DFT results

crystal, space group, case, theory, remark, E_surf [J/m2]
magnesium tin nitride, Pna2₁, "(100)-oriented surface, 11.8 Å film", MS1, doubtful: it includes the strain energy of another functional's geometry, 1.71
L21 HfPd₂Sn, -, "(110)-oriented surface, 11.5 Å film", MACE-MPA-0 (machine-learned potential), -, 1.07
Hf₂AlC MAX phase, -, "(112̄0)-oriented surface, 8.1 Å film", MACE-MPA-0 (machine-learned potential), -, 2.05
Mg₄Pt₂H, I4̄2m, (211)-oriented surface, DFT-PBEsol, -, 1.19